| crystal | symmetry | case | theory | remark | result |
|---|---|---|---|---|---|
| BaNiO3-type barium titanium trisulfide | - | holes | r²SCAN + SOC | The undoped crystal's own electrons and holes change the coefficient by 10 μV/K or more up to 10²⁰ per cm³ at 300 K, up to 10²⁰ at 600 K and up to 10²¹ at 900 K, and the second set's often at heavier doping and lower temperature too. Those values, of which some even have their sign reversed, hang on the overlap, and on giving electrons and holes the same relaxation time. r2SCAN can close a real gap. HSE06 gives these bands a gap of 0.17 eV | 300 K Seebeck coefficient when doped to 1e+18 carriers per cubic centimeter -2 uV/K; 300 K Seebeck coefficient when doped to 1e+19 carriers per cubic centimeter 10 uV/K; 300 K Seebeck coefficient when doped to 1e+20 carriers per cubic centimeter 65 uV/K; 300 K Seebeck coefficient when doped to 1e+21 carriers per cubic centimeter 76 uV/K |
| Cs2Mg(H2P2O7)2·2H2O | P-1 | n-type conduction | HSE06 + SOC | - | 300 K Seebeck coefficient when doped to 1e+18 carriers per cubic centimeter -403 uV/K; 300 K Seebeck coefficient when doped to 1e+19 carriers per cubic centimeter -212 uV/K; 300 K Seebeck coefficient when doped to 1e+20 carriers per cubic centimeter -68 uV/K |
| Y6Ge3S14 | P3 | electrons | HSE06 + SOC | - | 300 K Seebeck coefficient when doped to 1e+18 carriers per cubic centimeter -571 uV/K; 300 K Seebeck coefficient when doped to 1e+19 carriers per cubic centimeter -374 uV/K; 300 K Seebeck coefficient when doped to 1e+20 carriers per cubic centimeter -188 uV/K; 300 K Seebeck coefficient when doped to 1e+21 carriers per cubic centimeter -45 uV/K |
| FNdS | P4/nmm | n-type conduction | r²SCAN + SOC | - | 300 K Seebeck coefficient when doped to 1e+18 carriers per cubic centimeter -390 uV/K; 300 K Seebeck coefficient when doped to 1e+19 carriers per cubic centimeter -200 uV/K; 300 K Seebeck coefficient when doped to 1e+20 carriers per cubic centimeter -61 uV/K |
| beta-monocalcium silicate | P-1 | holes | HSE06 + SOC | The holes are so heavy that they may hop rather than move in bands, which the calculation assumes | 300 K Seebeck coefficient when doped to 1e+18 carriers per cubic centimeter 728 uV/K; 300 K Seebeck coefficient when doped to 1e+19 carriers per cubic centimeter 530 uV/K; 300 K Seebeck coefficient when doped to 1e+20 carriers per cubic centimeter 332 uV/K; 300 K Seebeck coefficient when doped to 1e+21 carriers per cubic centimeter 135 uV/K |
| O8Sn3Ti | Immm | holes | r²SCAN + SOC | - | 300 K Seebeck coefficient when doped to 1e+18 carriers per cubic centimeter 554 uV/K; 300 K Seebeck coefficient when doped to 1e+19 carriers per cubic centimeter 358 uV/K; 300 K Seebeck coefficient when doped to 1e+20 carriers per cubic centimeter 173 uV/K; 300 K Seebeck coefficient when doped to 1e+21 carriers per cubic centimeter 52 uV/K |
| ZrSnTe | P4/nmm | holes | HSE06 + SOC | - | 300 K Seebeck coefficient when doped to 1e+20 carriers per cubic centimeter 30 uV/K; 300 K Seebeck coefficient when doped to 1e+21 carriers per cubic centimeter 38 uV/K |
| O7STe2 | Pmn21 | n-type conduction | r²SCAN + SOC | - | 300 K Seebeck coefficient when doped to 1e+18 carriers per cubic centimeter -601 uV/K; 300 K Seebeck coefficient when doped to 1e+19 carriers per cubic centimeter -404 uV/K; 300 K Seebeck coefficient when doped to 1e+20 carriers per cubic centimeter -221 uV/K; 300 K Seebeck coefficient when doped to 1e+21 carriers per cubic centimeter -88 uV/K |
| kesterite-type Ag2GeS4Zn | - | n-type conduction | r²SCAN + SOC | - | 300 K Seebeck coefficient when doped to 1e+18 carriers per cubic centimeter -282 uV/K; 300 K Seebeck coefficient when doped to 1e+19 carriers per cubic centimeter -113 uV/K; 300 K Seebeck coefficient when doped to 1e+20 carriers per cubic centimeter -31 uV/K |
| AgOCN | P21/m | electrons | r²SCAN + SOC | - | 300 K Seebeck coefficient when doped to 1e+18 carriers per cubic centimeter -581 uV/K; 300 K Seebeck coefficient when doped to 1e+19 carriers per cubic centimeter -384 uV/K; 300 K Seebeck coefficient when doped to 1e+20 carriers per cubic centimeter -199 uV/K; 300 K Seebeck coefficient when doped to 1e+21 carriers per cubic centimeter -73 uV/K |
| sodium tetrahydroaluminate (NaAlH4) | I41/a | n-type conduction | HSE06 + SOC | - | 300 K Seebeck coefficient when doped to 1e+18 carriers per cubic centimeter -494 uV/K; 300 K Seebeck coefficient when doped to 1e+19 carriers per cubic centimeter -301 uV/K; 300 K Seebeck coefficient when doped to 1e+20 carriers per cubic centimeter -152 uV/K; 300 K Seebeck coefficient when doped to 1e+21 carriers per cubic centimeter -79 uV/K |
| vanadium diphosphide (VP2) | C2/m | n-type conduction | HSE06 + SOC | - | 300 K Seebeck coefficient when doped to 1e+18 carriers per cubic centimeter -5 uV/K; 300 K Seebeck coefficient when doped to 1e+19 carriers per cubic centimeter -6 uV/K; 300 K Seebeck coefficient when doped to 1e+20 carriers per cubic centimeter -18 uV/K; 300 K Seebeck coefficient when doped to 1e+21 carriers per cubic centimeter -26 uV/K |
| BiO3Sr | R-3c | n-type conduction | HSE06 + SOC | - | 300 K Seebeck coefficient when doped to 1e+18 carriers per cubic centimeter 5 uV/K; 300 K Seebeck coefficient when doped to 1e+19 carriers per cubic centimeter 5 uV/K; 300 K Seebeck coefficient when doped to 1e+20 carriers per cubic centimeter 5 uV/K; 300 K Seebeck coefficient when doped to 1e+21 carriers per cubic centimeter 5 uV/K |
| gallium monoarsenide (GaAs) | P42/mnm | n-type conduction | r²SCAN + SOC | The undoped crystal's own electrons and holes change the coefficient by 10 μV/K or more up to 10¹⁸ per cm³ at 900 K, and the second set's often at heavier doping and lower temperature too. Those values hang on the gap, and on giving electrons and holes the same relaxation time. r2SCAN usually makes a gap too narrow. HSE06 gives these bands a gap of 1.24 eV | 300 K Seebeck coefficient when doped to 1e+18 carriers per cubic centimeter -372 uV/K; 300 K Seebeck coefficient when doped to 1e+19 carriers per cubic centimeter -185 uV/K; 300 K Seebeck coefficient when doped to 1e+20 carriers per cubic centimeter -59 uV/K |
| BaLa2ZnO5 | I4/mcm | electrons | HSE06 + SOC | - | 300 K Seebeck coefficient when doped to 1e+18 carriers per cubic centimeter -480 uV/K; 300 K Seebeck coefficient when doped to 1e+19 carriers per cubic centimeter -285 uV/K; 300 K Seebeck coefficient when doped to 1e+20 carriers per cubic centimeter -114 uV/K; 300 K Seebeck coefficient when doped to 1e+21 carriers per cubic centimeter -25 uV/K |
| CuInS4Y2 | Cmcm | n-type conduction | HSE06 + SOC | - | 300 K Seebeck coefficient when doped to 1e+18 carriers per cubic centimeter -492 uV/K; 300 K Seebeck coefficient when doped to 1e+19 carriers per cubic centimeter -299 uV/K; 300 K Seebeck coefficient when doped to 1e+20 carriers per cubic centimeter -137 uV/K; 300 K Seebeck coefficient when doped to 1e+21 carriers per cubic centimeter -26 uV/K |
| NaI·2H2O | P-1 | holes | r²SCAN + SOC | - | 300 K Seebeck coefficient when doped to 1e+18 carriers per cubic centimeter 731 uV/K; 300 K Seebeck coefficient when doped to 1e+19 carriers per cubic centimeter 533 uV/K; 300 K Seebeck coefficient when doped to 1e+20 carriers per cubic centimeter 336 uV/K; 300 K Seebeck coefficient when doped to 1e+21 carriers per cubic centimeter 146 uV/K |
| digallium pentatelluride (Ga2Te5) | I4/m | n-type conduction | r²SCAN + SOC | The undoped crystal's own electrons and holes change the coefficient by 10 μV/K or more up to 10¹⁸ per cm³ at 900 K, and the second set's often at heavier doping and lower temperature too. Those values hang on the gap, and on giving electrons and holes the same relaxation time. r2SCAN usually makes a gap too narrow. HSE06 gives these bands a gap of 1.44 eV | 300 K Seebeck coefficient when doped to 1e+18 carriers per cubic centimeter -440 uV/K; 300 K Seebeck coefficient when doped to 1e+19 carriers per cubic centimeter -251 uV/K; 300 K Seebeck coefficient when doped to 1e+20 carriers per cubic centimeter -107 uV/K; 300 K Seebeck coefficient when doped to 1e+21 carriers per cubic centimeter -49 uV/K |
| BaPt(PO4)2 | C2/m | electrons | r²SCAN + SOC | - | 300 K Seebeck coefficient when doped to 1e+18 carriers per cubic centimeter -696 uV/K; 300 K Seebeck coefficient when doped to 1e+19 carriers per cubic centimeter -498 uV/K; 300 K Seebeck coefficient when doped to 1e+20 carriers per cubic centimeter -302 uV/K; 300 K Seebeck coefficient when doped to 1e+21 carriers per cubic centimeter -120 uV/K |
| Al4InSb5 | Imm2 | holes | r²SCAN + SOC | - | 300 K Seebeck coefficient when doped to 1e+18 carriers per cubic centimeter 394 uV/K; 300 K Seebeck coefficient when doped to 1e+19 carriers per cubic centimeter 218 uV/K; 300 K Seebeck coefficient when doped to 1e+20 carriers per cubic centimeter 93 uV/K; 300 K Seebeck coefficient when doped to 1e+21 carriers per cubic centimeter 23 uV/K |
| hexagonal strontium nickelate | P63/mmc | holes | r²SCAN+U + SOC | - | 300 K Seebeck coefficient when doped to 1e+18 carriers per cubic centimeter 577 uV/K; 300 K Seebeck coefficient when doped to 1e+19 carriers per cubic centimeter 380 uV/K; 300 K Seebeck coefficient when doped to 1e+20 carriers per cubic centimeter 191 uV/K; 300 K Seebeck coefficient when doped to 1e+21 carriers per cubic centimeter 50 uV/K |
| palladous sulfate (PdSO4) | C2/c | holes | r²SCAN + SOC | The undoped crystal's own electrons and holes change the coefficient by 10 μV/K or more up to 10¹⁸ per cm³ at 900 K, and the second set's often at heavier doping and lower temperature too. Those values hang on the gap, and on giving electrons and holes the same relaxation time. r2SCAN usually makes a gap too narrow. HSE06 gives these bands a gap of 3.15 eV; The holes are so heavy that they may hop rather than move in bands, which the calculation assumes | 300 K Seebeck coefficient when doped to 1e+18 carriers per cubic centimeter 770 uV/K; 300 K Seebeck coefficient when doped to 1e+19 carriers per cubic centimeter 572 uV/K; 300 K Seebeck coefficient when doped to 1e+20 carriers per cubic centimeter 375 uV/K; 300 K Seebeck coefficient when doped to 1e+21 carriers per cubic centimeter 184 uV/K |
| zinc diazide (Zn(N3)2) | C2 | n-type conduction | HSE06 + SOC | - | 300 K Seebeck coefficient when doped to 1e+18 carriers per cubic centimeter -616 uV/K; 300 K Seebeck coefficient when doped to 1e+19 carriers per cubic centimeter -418 uV/K; 300 K Seebeck coefficient when doped to 1e+20 carriers per cubic centimeter -224 uV/K; 300 K Seebeck coefficient when doped to 1e+21 carriers per cubic centimeter -54 uV/K |
| magnesium carbodiimide (MgCN2) | P63/mmc | n-type conduction | r²SCAN + SOC | - | 300 K Seebeck coefficient when doped to 1e+18 carriers per cubic centimeter -579 uV/K; 300 K Seebeck coefficient when doped to 1e+19 carriers per cubic centimeter -381 uV/K; 300 K Seebeck coefficient when doped to 1e+20 carriers per cubic centimeter -193 uV/K; 300 K Seebeck coefficient when doped to 1e+21 carriers per cubic centimeter -60 uV/K |